First-principles data

hexagonal V$_{4}$NiAuC$_{2}$ in P-6m2, #187 by r2SCAN -> reflectance (450 nm) 57 %, reflectance (550 nm) 63 %, reflectance (633 nm) 60 %, reflectance (650 nm) 60 %
orthorhombic H$_{5}$NBr$_{2}$ in Imm2, #44, with the lattice vectors of H$_{5}$NCl$_{2}$ by HSE06+D3 -> computed smallest direct gap 6.002 eV
Y2Ir2Sn in C2/c by r2SCAN -> energy of formation -0.91 eV per atom
hexagonal NbAu$_{2}$ in P6/mmm, #191 by r2SCAN -> plasma frequency 4.69 eV, rms Fermi velocity 7.31 ×10⁵ m/s, resistivity times mean free path 17.5 ×10⁻¹⁶ Ω m², lowest plasma frequency 2.97 eV, highest plasma frequency 6.95 eV, resistivity times mean free path along best axis 9.36 ×10⁻¹⁶ Ω m²
rhombohedral W$_{6}$Mn$_{23}$ in R-3m, #166 by r2SCAN -> largest atomic moment 3.15 μB, magnetisation 0.16 T, size of the spin polarisation at Fermi level 5 %
hexagonal SrRh$_{6}$Sn$_{3}$As in P-6m2, #187 by r2SCAN -> states at Fermi level with spin-orbit coupling 0.40 per eV per atom
BeZnS2 in Pmc21 by PBEsol -> lowest optical phonon at the zone centre (negative if imaginary) 79.48 cm⁻¹, mean electronic relative permittivity 5.755, long-wavelength refractive index (mean over directions) 2.399
tetragonal La$_{5}$RuTe$_{4}$ in I4/m, #87, (310) facet by r2SCAN+rVV10 -> surface energy 0.60 J/m²
trigonal Ga$_{2}$AlPSb$_{2}$ in P3m1, #156 by PET-OMat-S (machine-learned potential) -> bulk modulus 53 GPa
cubic RhCuZnIn in F-43m, #216 by r2SCAN -> plasma frequency 7.56 eV, rms Fermi velocity 9.13 ×10⁵ m/s, resistivity times mean free path 8.08 ×10⁻¹⁶ Ω m²
orthorhombic Ta$_{3}$Mo$_{5}$ in Fmmm, #69, with the lattice vectors of W$_{3}$Mo$_{5}$ by HSE06 -> density of states within about 0.2 eV of the Fermi level 0.378 states/eV per atom
monoclinic K$_{2}$Cr(CO$_{3}$)(PO$_{4}$) in P2$_{1}$/m, #11 by r2SCAN+U -> electron density of states mass 6.0 m_e, effective density of conduction states at 300 K 3.7e+20 per cm³, distance to the next conduction band of its spin 0.44 eV, hole mass 7.4 m_e, hole density of states mass 7.2 m_e, effective density of valence states at 300 K 4.9e+20 per cm³
SnGeSe2 in Pmn21, at 600 K by r2SCAN+rVV10 -> median speed (heat carriers along the best direction) 1.3 km/s, median lifetime (heat carriers along the best direction) 3.9 ps
orthorhombic SbSe in Imm2, #44 by r2SCAN + spin-orbit coupling (remark: The undoped crystal's own electrons and holes change the coefficient by 10 μV/K or more up to 10²⁰ per cm³ at 300 K, up to 10²⁰ at 600 K and up to 10²⁰ at 900 K, and the second set's often at heavier doping and lower temperature too. Those values, of which some even have their sign reversed, hang on the overlap, and on giving electrons and holes the same relaxation time. r2SCAN can close a real gap. HSE06 gives these bands a gap of 0.02 eV) -> undoped Seebeck coefficient (a, 300 K) 23 μV/K, undoped Seebeck coefficient (a, 600 K) -32 μV/K, undoped Seebeck coefficient (a, 900 K) -55 μV/K, undoped Seebeck coefficient (b, 300 K) 91 μV/K, undoped Seebeck coefficient (b, 600 K) 125 μV/K, undoped Seebeck coefficient (b, 900 K) 152 μV/K
tetragonal Cu$_{5}$SiSb in P4/mmm, #123, Mössbauer hyperfine parameters of 121Sb by r2SCAN -> isomer shift against InSb (Sb) 1.35 mm/s, quadrupole coupling (Sb) 5.68 mm/s, field gradient Vzz (Sb) -13.0 ×10²¹ V/m², field gradient's asymmetry (Sb) 0.00
orthorhombic LaRhIr in Imma, #74 by r2SCAN -> reflectance (450 nm) 53 %, reflectance (550 nm) 61 %, reflectance (633 nm) 68 %, reflectance (650 nm) 68 %
monoclinic V$_{3}$W$_{4}$Mo$_{4}$ in C2/m, #12 by r2SCAN -> unscreened plasma energy of free electrons 6.25 eV, least unscreened plasma energy over polarisations 5.79 eV, lowest plasmon 10.83 eV, plasmonic quality −ε1/ε2 at 633 nm 0.04, sunlight absorbed by an opaque piece 35 %, daylight through a 10 nm film 17 %
rhombohedral ordered Na$_{0.5}$Li$_{2.5}$Sn$_{2}$ in R3m, #160, electrons in the conduction band by HSE06 + spin-orbit coupling -> highest power factor over relaxation time (300 K) 1.5 ×10¹⁰ W/(m K² s)
Tl₂Au₂UTe₄ in C2/m, no. 12 by r2SCAN+rVV10 -> hole mass (along b) 0.47 m_e, hole mass (at 3° from [10−1]) 20 m_e
tetragonal Ac$_{3}$PN$_{5}$ in I4/mcm, #140 by r2SCAN -> resistivity times mean free path along worst axis 61.8 ×10⁻¹⁶ Ω m², spin polarisation of current -98 %
monoclinic TaMo$_{3}$S$_{4}$Se$_{4}$ in Pm, #6, two-dimensional (2D) nanosheet, layer count 2 by r2SCAN+D3(BJ) -> mean distance to the nearest neighbour 2.447 Å, height between the outermost atoms 9.770 Å, mean spacing of the layers 6.295 Å
KPuTe4 in P4/nbm by r2SCAN+rVV10 -> field gradient Vzz (K) -0.39 ×10²¹ V/m², field gradient's asymmetry (K) 0.02, quadrupole coupling size (K) 0.564 MHz, highest NQR line (K) 0.282 MHz, field gradient Vzz (Te) 70.6 ×10²¹ V/m², field gradient's asymmetry (Te) 0.25
hexagonal Fe$_{7}$B$_{3}$ in P6$_{3}$mc, #186, neutral Fe-site vacancy (V$_{Fe}$) (site 1 of 3), Fe-rich limit, 40-atom supercell by MACE-MPA-0 (machine-learned potential) -> defect formation energy 2.31 eV
Ti6TaIr5 in Cmmm by r2SCAN -> colour CIELAB (L*) 83, colour CIELAB (a*) -1, colour CIELAB (b*) 9, colour CIELAB (C*) 9
monoclinic lithium trihydrogen selenite in Pc, #7 by r2SCAN -> bulk over shear modulus 1.39, longitudinal sound speed 4.13 km/s, transverse sound speed 2.50 km/s, mean sound speed 2.77 km/s, Debye temperature 373 K, minimum lattice thermal conductivity 1.0 W/(m K)
hexagonal Nb$_{3}$VSi$_{2}$Sn$_{2}$ in P-6m2, #187 by PET-OMat-S (machine-learned potential) -> bulk modulus 128 GPa
monoclinic Y$_{6}$As$_{5}$Se in C2/m, #12 by r2SCAN -> mean interband ε2 from 800 to 2500 nm 0.17
trigonal CMo$_{2}$ in P-3m1, #164, (10-10) biaxial strain, ε = -0.75% by PBEsol -> density of states within about 0.2 eV of the Fermi level 0.462 states/eV per atom, mean Fermi velocity 6.483 10⁵ m/s, energy relative to the unstrained cell 2.549 meV/atom, mean in-plane stress, positive in tension -4.474 GPa
CdAs2 in I4122, -1% biaxial strain in the (001) plane by PBEsol (remark: without LO-TO splitting) -> top optical phonon 254 cm⁻¹
orthorhombic Ca$_{2}$BN$_{2}$F in Pnma, #62 by r2SCAN -> vibrational free energy (50 K) 78 meV/atom, vibrational free energy (100 K) 76 meV/atom, vibrational free energy (200 K) 68 meV/atom, vibrational free energy (298 K) 51 meV/atom, vibrational free energy (600 K) -34 meV/atom, vibrational free energy (1000 K) -201 meV/atom
orthorhombic Na$_{4}$Au$_{2}$PBi in Amm2, #38 by LDA -> volume 22.5 Å³ per atom
orthorhombic Ag$_{3}$TaS$_{4}$ in Pmn2$_{1}$, #31 by r2SCAN -> energy of formation -0.57 eV per atom